First-principles data

According to r2SCAN, Sr3Ge5 (Cmcm, #63) has a minimum Ge–Ge interatomic distance of 2.60 Å and a shortest Sr–Ge bond length of 3.18 Å.
At the HSE06 with spin–orbit coupling level, holes in GaGeF5 (Immm) shows a thermoelectric power at 900 K and a carrier density of 1e+18 cm⁻³ of 786 uV/K, a thermoelectric power at 900 K and a carrier density of 1e+19 cm⁻³ of 587 uV/K, a thermoelectric power at 900 K and a carrier density of 1e+20 cm⁻³ of 389 uV/K and a thermoelectric power at 900 K and a carrier density of 1e+21 cm⁻³ of 193 uV/K.
At the r2SCAN level, CaRhAs (I4_1md, #109) shows a Ca 3d partial density of states at the Fermi level per eV per Ca atom of 0.23, a Rh 4d partial density of states at the Fermi level per eV per Rh atom of 0.73, an As 4s partial density of states at the Fermi level per eV per As atom of 0.025 and an As 4p partial density of states at the Fermi level per eV per As atom of 0.47.
According to r2SCAN, RbTl2Ga3F12 (R-3m, #166) has an energy above the ground-state hull of 7 meV atom⁻¹, a cohesive energy (E_coh) of 4.09 eV/atom, a volumetric mass density of 5.51 g/cm3 and a ΔHf (incl. SOC) of -2.736 eV/atom.